TaGe in No. 216 was studied in DFT-PBEsol, where its cell volume equals 194.1 Å³, its number of formula units Z equals 4 and its volume per atom equals 24.26 Å³.

HfZr2Cu in P4/mmm was studied in WC, where its volume of the conventional unit cell (Z = 1) equals 77.57 Å³.

Be3CdO4 in Pm was studied in DFT (LDA), where its cell volume equals 72.76 Å³ and its number of formula units Z equals 1.

SrAuIn2 in No. 11 was studied in DFT (r2SCAN), where its volume of the unit cell (Z = 2) equals 221.0 Å³ and its volume per atom equals 27.62 Å³.

Within PET-MAD-S 1.6 (machine-learned potential), MgLaIr2Ge2 in No. 164 is found to have a cell volume of 112.7 Å³ and a number of atoms in the cell of 6.

Within DFT-PBEsol, Sr2Lu2Cu2Se3S3 in No. 8 is found to have a unit cell volume of 517.7 Å³, a number of formula units Z of 2 and a volume per atom of 21.57 Å³.

LaPtPd4 in No. 65 was studied in r²SCAN+rVV10, where its unit cell volume (12 atoms) equals 218.4 Å³ and its volume per atom equals 18.20 Å³.

Na2CuSnCl6 in R3 was studied in MACE-MPA-0 (machine-learned potential), where its unit cell volume (hexagonal axes) equals 752.1 Å³ and its number of atoms in the cell equals 30.

Within r²SCAN+rVV10, NaCl-type CrAs is found to have a unit cell volume (Z = 4) of 134.7 Å³ and a volume per atom of 16.84 Å³.

La2Ni4Al3Si in No. 115 was studied in DFT-PBEsol, where its unit cell volume (Z = 1) equals 168.0 Å³.

Sc2S3 in No. 148 was studied in r²SCAN+rVV10, where its unit cell volume (hexagonal axes) equals 1282 Å³, its number of atoms in the cell equals 60 and its volume per atom equals 21.36 Å³.

CsCoPdF5 in Imma was studied in r²SCAN+U, where its volume of the conventional unit cell (Z = 4) equals 523.5 Å³.

Nb2Zr2CN3 in No. 166 was studied in vdW-DF-cx, where its cell volume V (hexagonal axes, Z = 3) equals 274.5 Å³ and its volume per atom equals 11.44 Å³.

Within DFT (r2SCAN), β-NiH is found to have a unit cell volume (8 atoms) of 49.83 Å³.

La2Sc2Ge2N in No. 139 was studied in DFT (r2SCAN), where its volume of the unit cell (Z = 2) equals 310.1 Å³.

Ti2NbCN2 in I4mm was studied in DFT-PBEsol, where its cell volume V (12 atoms) equals 119.2 Å³.

CuSc2Se4 in Fd-3m was studied in r²SCAN+rVV10, where its cell volume V (56 atoms) equals 1272 Å³.

Within DFT (r2SCAN), SrGa4O7 in No. 15 is found to have a volume of the conventional unit cell (48 atoms) of 683.0 Å³.

Within hybrid DFT (HSE06), Ga2Al3P5 in No. 8 is found to have a unit cell volume of 408.2 Å³ and a number of atoms in the cell of 20.

ZrPd2Zn in P63/mmc was studied in DFT-PBEsol, where its volume of the conventional unit cell equals 132.7 Å³ and its number of atoms in the cell equals 8.

MgTiN2 in R-3m was studied in B1WC, where its volume of the conventional unit cell (hexagonal axes) equals 114.7 Å³ and its number of atoms in the cell equals 12.

cubic InN was studied in GFN1-xTB (tight binding), where its unit cell volume (8 atoms) equals 139.3 Å³ and its volume per atom equals 17.41 Å³.

Nb9O21(PO4) in No. 5 was studied in DFT (r2SCAN), where its cell volume equals 939.4 Å³ and its number of formula units Z equals 2.

Within r²SCAN+rVV10, TiWN in No. 157 is found to have a conventional cell volume (9 atoms) of 107.7 Å³.